compound  symmetry  case  theory  lowest zone-center optical phonon frequency (negative if imaginary) [cm^-1]
CrGe  P213  +0.5% biaxial strain in the (001) plane  MACE-MPA-0 (machine-learned potential)  107.6